Computed values

## orthorhombic CaAl2Se4 in No. 66
LDA results
remark: doubtful: it includes the strain energy of another functional's geometry
ΔE_f: -1.2 eV per atom

## monoclinic Ba5CaTe6 in No. 12
r²SCAN+rVV10 results
calculated direct gap E_g,dir with spin-orbit coupling included: 2.06 eV